Compound	Symmetry	Theory	V/N [Å³/atom]
hexagonal Nb<sub>4</sub>PdSe<sub>8</sub>	P6<sub>3</sub>/mmc, No. 194	r2SCAN	21